Values from experiment

Task: give the experimental result for Pr (polycrystal).
Answer: Sommerfeld coefficient 28.4 mJ/(mol K²)

Task: give the experimental result for Cr2GaC (P63/mmc, Cr2AlC type).
Answer: Sommerfeld coefficient 20.248 mJ/(mol K²)

Task: give the experimental result for LaPt3Si (normal state).
Answer: Sommerfeld coefficient 11 mJ/(mol K²)

Q: What Sommerfeld coefficient has been measured for LuN?
A: 0.6 mJ/(mol K²).

Q: What Sommerfeld coefficient has been measured for PdH0.70 (approximate, 1.2 to 4.2 K)?
A: 1.499 mJ/(mol K²).

Task: give the experimental result for Pd0.9725Ni0.0275 (zero field, at 0 K).
Answer: Sommerfeld coefficient 13.98 mJ/(mol K²)

Task: give the experimental result for Lu1.2Mo6Se8 (R-3, Chevrel phase).
Answer: Sommerfeld coefficient 31 mJ/(mol K²)

Task: give the experimental result for CeB6.
Answer: Sommerfeld coefficient 259.7 mJ/(mol K²)

Task: give the experimental result for Nb (cubic).
Answer: Sommerfeld coefficient 7.5 mJ/(mol K²)

Q: What Sommerfeld coefficient has been measured for CePt3Si (normal state, extrapolated from below Néel temperature)?
A: 335 mJ/(mol K²).

Task: give the experimental result for U0.85La0.15Al2 (spin-fluctuation enhanced, zero field).
Answer: Sommerfeld coefficient 238.29 mJ/(mol K²)

Task: give the experimental result for Cu (fcc).
Answer: Sommerfeld coefficient 0.691 mJ/(mol K²)

Task: give the experimental result for Cu (fcc).
Answer: Sommerfeld coefficient 0.67 mJ/(mol K²)

Q: What Sommerfeld coefficient has been measured for Th?
A: 4.65 mJ/(mol K²).

Q: What Sommerfeld coefficient has been measured for CoSe2?
A: 18 mJ/(mol K²).

Q: What Sommerfeld coefficient has been measured for LaRu2 (polycrystal)?
A: 51 mJ/(mol K²).

Q: What Sommerfeld coefficient has been measured for CePt2Si2?
A: 130 mJ/(mol K²).

Task: give the experimental result for Nb0.203Mo0.282Ru0.336Rh0.076Pd0.103 (hcp).
Answer: Sommerfeld coefficient 2.68 mJ/(mol K²)

Q: What Sommerfeld coefficient has been measured for CeBe13 (Fm-3c, NaZn13 type, high-temperature linear term)?
A: 114.9 mJ/(mol K²).

Task: give the experimental result for Ag (fcc).
Answer: Sommerfeld coefficient 0.661 mJ/(mol K²)

Task: give the experimental result for MnSi.
Answer: Sommerfeld coefficient 36.4 mJ/(mol K²)

Task: give the experimental result for PuCoGa5.
Answer: Sommerfeld coefficient 77 mJ/(mol K²)

Q: What Sommerfeld coefficient has been measured for Zn?
A: 0.7 mJ/(mol K²).

Q: What Sommerfeld coefficient has been measured for UPt3 (P63/mmc, MgCd3 type)?
A: 448 mJ/(mol K²).

Task: give the experimental result for Rh0.65Cu0.35 (Rh not removed from surface).
Answer: Sommerfeld coefficient 2.7 mJ/(mol K²)

Q: What Sommerfeld coefficient has been measured for Ti0.94Mo0.05Al0.01 (α' martensite, as-quenched)?
A: 5.07 mJ/(mol K²).

Task: give the experimental result for YbGa1.41Si0.59 (P6/mmm, AlB2 type, approximate, in 50 kOe field, nearly independent of Ga content).
Answer: Sommerfeld coefficient 8.1 mJ/(mol K²)

Q: What Sommerfeld coefficient has been measured for La?
A: 9.04 mJ/(mol K²).

Q: What Sommerfeld coefficient has been measured for CePd2Al3?
A: 379.8 mJ/(mol K²).

Q: What Sommerfeld coefficient has been measured for CeCu2Si2 (low-temperature C/T, heavy-electron)?
A: 1100 mJ/(mol K²).

Q: What Sommerfeld coefficient has been measured for Ni0.95S (P63/mmc, NiAs type)?
A: 7 mJ/(mol K²).

Task: give the experimental result for Cu (1.8 to 4.2 K).
Answer: Sommerfeld coefficient 0.753 mJ/(mol K²)